Simulation summary

compound  space group  method  result
(NH4)2Ni(H2P2O7)2·2H2O  #2  r²SCAN+U+rVV10  site moments (Ni) 1.74 μB
Rb2Cu3CoF12  P-1  r²SCAN+U  site moments (Co) 3.06 μB
Cu2NiMn3O8  #166  r2SCAN  site moments (Cu) -0.15 μB; site moments (Ni) -1.57 μB; site moments (Mn) 2.68 μB
Ag2Co2NpS6  #12  r2SCAN  site moments (Co) 0.11 μB; site moments (Np) 2.86 μB